First-principles data

compound, space group, case, theory, remark, result
La5Ir2AgIn2, "P4/mbm, #127", -, r2SCAN, -, interband ε2 (0.5 eV) 91; interband ε2 (0.75 eV) 53; interband ε2 (1 eV) 37; interband ε2 (1.25 eV) 28; interband ε2 (1.5 eV) 26; interband ε2 (2 eV) 16
Ra2Zr6N9, "P-1, #2", -, r2SCAN, -, bulk modulus 142 GPa
perovskite YGaO3, Pnma, Ga vacancy, r2SCAN with HSE06 band edges, further charges may be stable, emission width at 300 K (electron capture at charge -2) 0.64 eV
NaCd2GaO4, "I-42m, #121", -, r2SCAN, -, hole mass (harmonic mean over directions) 0.689 m_e